Ho₂Cu₂In in P4/mbm
functional: r2SCAN meta-GGA
∂P_a/∂T at constant strain at 300 K: 3.2 MPa/K
b-axis thermal pressure coefficient at 300 K: 3.2 MPa/K
∂P_c/∂T at constant strain at 300 K: 3.2 MPa/K

Sr₂Bi in I4/mmm
functional: r²SCAN+rVV10
∂P_a/∂T at constant strain at 300 K: 1.5 MPa/K
b-axis thermal pressure coefficient at 300 K: 1.5 MPa/K
∂P_c/∂T at constant strain at 300 K: 1.6 MPa/K